Calculated properties

r2SCAN+rVV10 gives BaPdPtBi2 (P21/m, #11) an electric field gradient Vzz at Ba of 2.44 ×10²¹ V/m², an absolute value of eQV_zz/h at the barium nucleus of 14.0 MHz, a Ba NQR frequency ν_NQR (highest line) of 7.01 MHz, an electric field gradient Vzz at Pd of -2.43 ×10²¹ V/m² and an EFG asymmetry parameter η at the Pd site of 0.95.

r2SCAN+rVV10 predicts that C10H10AgClN4O4S (P21212, #18) has a density of states effective mass of holes of 15 m0, a 300 K effective density of valence-band states NV of 1.4e+21 cm^-3 and an energy offset between the first and second valence bands of 0.00 eV.

r2SCAN with HSE06 band edges gives a Cu vacancy defect in chalcopyrite copper thiogallate a (0/-) defect level above the top of the valence band of 0.09 eV and a (0/-) defect level below the bottom of the conduction band of 2.05 eV.

PBEsol predicts that NbW6Al (P4/mmm, #123) has a volume per atom of 16 Å^3/atom.